First-principles data

compound, symmetry, method, remark, result
Li2NiTi4O4(PO4)4, P-1, r²SCAN+U, -, cell volume V 342.6 Å³; number of formula units Z 1
AgAlTe2O8, C2/m, r²SCAN50, -, unit cell volume (24 atoms) 323.6 Å³
Al2PN, P4/mmm, TM, -, unit cell volume 49.17 Å³; number of formula units Z 1; volume per atom 12.29 Å³
tetragonal KBH4, -, r²SCAN, -, unit cell volume (Z = 2) 143.5 Å³
MgO, R-3m, MACE-MPA-0 (machine-learned potential), -, unit-cell volume (hexagonal axes) 466.0 Å³; number of atoms in the cell 48
BaSrAl8, Cmmm, LDA, -, cell volume (20 atoms) 434.1 Å³; volume per atom 21.70 Å³
CaHN, I4mm, TPSS, -, unit cell volume (6 atoms) 70.90 Å³; volume per atom 11.82 Å³
A15 V3Ge, -, vdW-DF3-opt2, -, volume of the unit cell 105.5 Å³; number of formula units Z 2
Al2B4N5P, P3m1, rev-vdW-DF2, -, unit-cell volume (Z = 1) 113.1 Å³
CdHgBe5S7, R3m, PET-OMAD-S+D3(BJ) (machine-learned potential), -, "cell volume (hexagonal axes, 42 atoms) 685.8 Å³"
Ru3Rh3Co, R3m, r²SCAN, -, "cell volume V (hexagonal axes, 21 atoms) 280.3 Å³"
K2LiP, R3m, LDA, -, conventional cell volume (hexagonal axes) 306.2 Å³; number of atoms in the cell 12; volume per atom 25.52 Å³
MgAu5Ga, P4/mmm, r²SCAN, -, unit cell volume (7 atoms) 125.4 Å³
α-LiGaO2, -, r²SCAN, -, unit cell volume (hexagonal axes) 105.8 Å³; number of atoms in the cell 12
Au2C, P42/mnm, PET-MAD-S 1.6 (machine-learned potential), -, unit cell volume (Z = 2) 91.53 Å³
CrFe2GaC, P4/mmm, HSE06, doubtful, volume of the unit cell 62.57 Å³; number of formula units Z 1
δ-AuSn, P63/mmc, LDA, -, cell volume V (Z = 2) 87.90 Å³
Ba2NiN2, Fmmm, r²SCAN+rVV10, -, unit cell volume (20 atoms) 423.1 Å³; volume per atom 21.15 Å³
cubic GeTe, Fm-3m, r²SCAN, -, cell volume 213.1 Å³; number of atoms in the cell 8; volume per atom 26.64 Å³
Zr2O, P42/mnm, r²SCAN+SOC, -, unit cell volume 96.15 Å³; number of atoms in the cell 6
B1 NaF, -, GGA-PBE, -, unit cell volume 103.9 Å³; number of formula units Z 4
BeHg3Se2Te2, Cmm2, GGA-PBEsol, -, volume of the conventional unit cell 450.6 Å³; number of atoms in the cell 16
Zn4Te3Se, I-42m, r²SCAN+rVV10, -, conventional cell volume 425.6 Å³; number of formula units Z 2
Co3Zn2Ge, P-3m1, GGA-PBEsol, -, cell volume (6 atoms) 67.89 Å³; volume per atom 11.31 Å³